DFT results

Formula, Space group, Functional, Remark, Result
FeAsSe, P21/c, r2SCAN, -, cell volume (Z = 4) 188.3 Å³
Fe3Ni2, "I4/mmm, tetragonal", PET-OMat-S (machine-learned potential), -, cell volume V (10 atoms) 113.1 Å³
CdHgTiSe4, "I-4, tetragonal", PBEsol, -, unit cell volume (Z = 2) 371.9 Å³
Sr[B(OH)4]2, "P4/nnc, tetragonal", r²SCAN+rVV10, -, unit cell volume (Z = 2) 350.0 Å³; volume per atom 9.210 Å³
MoFe4, "I4/m, tetragonal", r2SCAN, doubtful, volume of the conventional unit cell 123.6 Å³; number of formula units Z 2
AlTaO4, C2/m, r2SCAN, -, volume of the unit cell 282.0 Å³; number of atoms in the cell 24
Ti2InC MAX phase, -, HSE06, -, volume of the conventional unit cell (8 atoms) 118.6 Å³; volume per atom 14.83 Å³
rhombohedral LaAlO3, -, r2SCAN, -, "unit cell volume (hexagonal axes, Z = 6) 326.7 Å³"
SrHfF6, "Fm-3m, cubic", HSE06, -, volume of the unit cell (Z = 4) 694.7 Å³
La5Pb3, "P6_3/mcm, hexagonal", MACE-MPA-0 (machine-learned potential), -, unit cell volume 558.0 Å³; number of atoms in the cell 16
CdHgO2, P3m1, PBEsol, -, cell volume 67.02 Å³; number of formula units Z 1
3R-TaS2, -, rev-vdW-DF2, -, volume of the unit cell (hexagonal axes) 174.1 Å³; number of formula units Z 3